According to G0W0 from r2SCAN, with spin-orbit coupling where it matters, at 300 K, AlGeSe (#166) has a m*$_{DOS}$ (holes, G0W0) of 0.67 m_0.